Calculated properties

| formula | space group | method | result | experiment |
|---|---|---|---|---|
| Ba<sub>2</sub>VSe<sub>4</sub> | No. 11 | DFT (r2SCAN) | shear modulus 12 GPa; Young's modulus 32 GPa | - |
| Ti<sub>10</sub>OsSb<sub>5</sub> | No. 97 | DFT (r2SCAN) | shear modulus 65 GPa; Young's modulus 168 GPa | - |
| Ti<sub>4</sub>InSn | No. 12 | DFT (r2SCAN) | shear modulus 66.0 GPa; Young's modulus 167 GPa; Poisson ratio 0.26; density 6.43 g/cm³; hydrostatic bulk modulus 118 GPa; universal anisotropy index 1.3 | - |
| CsBi<sub>2</sub>CuS<sub>4</sub> | No. 36 | r²SCAN+rVV10 | shear modulus 19.6 GPa; Young's modulus 48.6 GPa; Poisson ratio 0.24; density 5.96 g/cm³; hydrostatic bulk modulus 27.4 GPa; universal anisotropy index 1.2 | - |
| LaOs<sub>2</sub>B<sub>2</sub> | No. 70 | DFT (r2SCAN) | shear modulus 66.4 GPa; Young's modulus 179 GPa; Poisson ratio 0.35; density 11.7 g/cm³; hydrostatic bulk modulus 198 GPa; universal anisotropy index 0.63 | - |
| Ta<sub>4</sub>MoFe | No. 123 | DFT (r2SCAN) | shear modulus 84.7 GPa; Young's modulus 225 GPa; Poisson ratio 0.33; density 14.8 g/cm³; hydrostatic bulk modulus 218 GPa; universal anisotropy index 0.12 | - |
| Sr<sub>4</sub>SiN<sub>4</sub> | No. 2 | DFT (r2SCAN) | shear modulus 33 GPa; Young's modulus 87 GPa | - |
| Co2TmB2C | I4/mmm, No. 139 | DFT (r2SCAN) | shear modulus 87.9 GPa; Young's modulus 229 GPa; Poisson ratio 0.30; density 8.47 g/cm³; hydrostatic bulk modulus 193 GPa; universal anisotropy index 0.53 | - |
| BaZr<sub>4</sub>(AsO<sub>4</sub>)<sub>6</sub> | No. 148 | DFT (r2SCAN) | shear modulus 36.5 GPa; Young's modulus 87.1 GPa; Poisson ratio 0.19; density 3.90 g/cm³; hydrostatic bulk modulus 42.9 GPa; universal anisotropy index 1.1 | - |
| Ba<sub>2</sub>ZrF<sub>8</sub> | No. 62 | DFT (r2SCAN) | shear modulus 27.5 GPa; Young's modulus 70.9 GPa; Poisson ratio 0.29; density 5.31 g/cm³; hydrostatic bulk modulus 52.1 GPa; universal anisotropy index 0.36 | - |
| Ru<sub>3</sub>Rh | No. 187 | DFT (r2SCAN) | shear modulus 178 GPa; Young's modulus 451 GPa; Poisson ratio 0.27; density 12.4 g/cm³; hydrostatic bulk modulus 323 GPa; universal anisotropy index 0.14 | - |
| La<sub>2</sub>ScPt<sub>4</sub>Zn<sub>3</sub> | No. 115 | DFT (r2SCAN) | shear modulus 27.7 GPa; Young's modulus 76.9 GPa; Poisson ratio 0.39; density 10.8 g/cm³; hydrostatic bulk modulus 112 GPa; universal anisotropy index 0.22 | - |
| BaPd<sub>3</sub>Al<sub>2</sub> | No. 191 | DFT (r2SCAN) | shear modulus 42.1 GPa; Young's modulus 111 GPa; Poisson ratio 0.31; density 7.32 g/cm³; hydrostatic bulk modulus 96.7 GPa; universal anisotropy index 0.06 | - |
| YRh<sub>2</sub>Si | No. 194 | DFT (r2SCAN) | shear modulus 78 GPa; Young's modulus 202 GPa | - |
| BeGa<sub>2</sub>O<sub>4</sub> | No. 62 | DFT (r2SCAN) | shear modulus 89 GPa; Young's modulus 233 GPa | - |
| Ba<sub>6</sub>Mg<sub>23</sub> | No. 225 | DFT (PBEsol) | shear modulus 16 GPa; Young's modulus 40 GPa | - |
| Au<sub>3</sub>Sn<sub>2</sub>Bi<sub>2</sub> | No. 12 | r²SCAN+rVV10 | shear modulus 21.4 GPa; Young's modulus 58.2 GPa; Poisson ratio 0.36; density 11.6 g/cm³; hydrostatic bulk modulus 69.2 GPa; universal anisotropy index 0.81 | - |
| FePd5As | P4/mmm | DFT (r2SCAN) | shear modulus 66.9 GPa; Young's modulus 178 GPa; Poisson ratio 0.33; density 10.3 g/cm³; hydrostatic bulk modulus 172 GPa; universal anisotropy index 0.32 | - |
| Zr<sub>2</sub>Pd<sub>3</sub>Au<sub>4</sub> | No. 12 | DFT (r2SCAN) | shear modulus 52.8 GPa; Young's modulus 144 GPa; Poisson ratio 0.36; density 13.9 g/cm³; hydrostatic bulk modulus 169 GPa; universal anisotropy index 0.65 | - |
| MgFeVMo<sub>3</sub>O<sub>14</sub> | No. 4 | r²SCAN+U | shear modulus 27.4 GPa; Young's modulus 71.2 GPa; Poisson ratio 0.30; density 3.62 g/cm³; hydrostatic bulk modulus 52.9 GPa; universal anisotropy index 0.99 | - |
| Sc<sub>5</sub>GeS<sub>4</sub> | No. 87 | DFT (r2SCAN) | shear modulus 63 GPa; Young's modulus 156 GPa | - |
| Sc<sub>2</sub>Nb<sub>3</sub>C<sub>4</sub> | No. 12 | DFT (r2SCAN) | shear modulus 139 GPa; Young's modulus 338 GPa; Poisson ratio 0.22; density 5.94 g/cm³; hydrostatic bulk modulus 199 GPa; universal anisotropy index 0.10 | - |
| ordered Hf<sub>0.5</sub>Ti<sub>0.5</sub>N | No. 166 | DFT (r2SCAN) | shear modulus 178 GPa; Young's modulus 439 GPa | - |
| PbCdTeO<sub>6</sub> | No. 150 | DFT (r2SCAN) | shear modulus 53 GPa; Young's modulus 140 GPa | - |
| Zr<sub>2</sub>Co<sub>3</sub>Si | No. 194 | DFT (r2SCAN) | shear modulus 92.1 GPa; Young's modulus 239 GPa; Poisson ratio 0.30; density 7.87 g/cm³; hydrostatic bulk modulus 195 GPa; universal anisotropy index 0.81 | - |
| Al4SiO8 | C2/m | DFT (r2SCAN) | shear modulus 119 GPa; Young's modulus 300 GPa; Poisson ratio 0.25; density 3.55 g/cm³; hydrostatic bulk modulus 196 GPa; universal anisotropy index 0.50 | Al4SiO8 (2:1 mullite, Pbam): density = 3.125 g/cm³ (298 K, X-ray diffraction); Al4SiO8 (mullite, Pbam): bulk modulus = 167.5 GPa (single crystal, 298 K, derived from single-crystal elastic constants, resonant ultrasound spectroscopy) |
| CuZnF5 | C2/c | DFT (r2SCAN) | shear modulus 29.5 GPa; Young's modulus 79.2 GPa; Poisson ratio 0.34; density 4.52 g/cm³; hydrostatic bulk modulus 83.7 GPa; universal anisotropy index 4.9 | - |
| VRu<sub>2</sub>Rh<sub>8</sub>Ir | No. 123 | DFT (r2SCAN) | shear modulus 174 GPa; Young's modulus 437 GPa | - |
| CsMn<sub>6</sub>Ge<sub>2</sub> | No. 123 | DFT (r2SCAN) | shear modulus 24 GPa; Young's modulus 58 GPa | - |
| Zn<sub>4</sub>BeS<sub>5</sub> | No. 119 | r²SCAN+rVV10 | shear modulus 40 GPa; Young's modulus 103 GPa | - |
| ScInSe2 | R-3m | DFT (r2SCAN) | shear modulus 27 GPa; Young's modulus 67 GPa | - |
| LiMoO<sub>3</sub> | No. 161 | DFT (r2SCAN) | shear modulus 101 GPa; Young's modulus 244 GPa | - |